{"compound": "CSn", "space_group": "P6_3mc", "method": "DFT (PBEsol)", "conventional cell volume (12 atoms) [Å³]": 191.2}
{"compound": "Ag3Cl8HgNa3", "space_group": "R-3m", "method": "r2SCAN meta-GGA", "conventional cell volume (hexagonal axes) [Å³]": 1045, "number of formula units Z": 3}